Compound  Space group  Method  Neel temperature without 4f moments [K]  Mean field temperature without 4f moments [K]  Curie Weiss temperature without 4f moments [K]  Magnon bandwidth [meV]  Fastest magnon speed [km/s]
Pr2Mn2O3Se2  I4/mmm  r2SCAN  170  558  -954  56  16